compound, symmetry, system, functional, result, lab value
Y9HgTaMo5O32, P2, temperature: 300, Boltzmann equation in r²SCAN, "lattice thermal conductivity (κxx + κyy + κzz)/3 at 300 K in r2SCAN 1.51 W m⁻¹ K⁻¹; minimum principal component of κph(300 K) from the BTE at the r²SCAN level 1.24 W m⁻¹ K⁻¹; max-to-min anisotropy ratio of the phonon thermal conductivity at 300 K from r²SCAN BTE calculations 1.48; mean relative phonon linewidth at 300 K (r2SCAN) 3.4 %; off-diagonal fraction κOD/κL at 300 K (BTE, r2SCAN) 48.11 %", -
wurtzite ZnO, P63mc, temperature: 300, Boltzmann equation in r²SCAN, "lattice thermal conductivity (κxx + κyy + κzz)/3 at 300 K in r2SCAN 48.0 W m⁻¹ K⁻¹; minimum principal component of κph(300 K) from the BTE at the r²SCAN level 45.47 W m⁻¹ K⁻¹; max-to-min anisotropy ratio of the phonon thermal conductivity at 300 K from r²SCAN BTE calculations 1.17; mean phonon Γ/ω at 300 K (r2SCAN BTE) 0.78 %; off-diagonal fraction κOD/κL at 300 K (BTE, r2SCAN) 0.20 %", thermal conductivity 0.6 W/(cm K)